Simulation summary

Formula; Space group; Theory; Result
GePb3C3Sn; Amm2, No. 38; HSE06; "volume of the unit cell 330.4 Å³; number of formula units Z 2"
Sr2Ag2ZrSe3S2; C2/m, No. 12; PBEsol; unit cell volume (20 atoms) 469.8 Å³